Computed values

* ZnPtSc (space group Cmcm): HSE03 unit cell volume (Z = 4) 207.6 Å³
* CoNi3Si8 (space group Cmmm): GFN1-xTB (tight binding) unit cell volume (24 atoms) 349.0 Å³
* Zn2CdMgTe3S (space group Cm): r2SCAN unit cell volume 460.1 Å³, number of atoms in the cell 16, volume per atom 28.76 Å³
* NaCl (space group P6_3/mmc): HISS unit cell volume 108.5 Å³, number of atoms in the cell 4
* Cu2NCl (space group C2): PET-OMat-S (machine-learned potential) unit cell volume 118.7 Å³, number of atoms in the cell 8
* GaZr2Te (space group Cmcm): r²SCAN+rVV10 unit cell volume (Z = 4) 354.4 Å³
* Al3PtNd (space group I4mm): r2SCAN unit cell volume (10 atoms) 198.1 Å³
* AlGaP2 (space group Pmc2_1): r2SCAN unit cell volume 163.4 Å³, number of atoms in the cell 8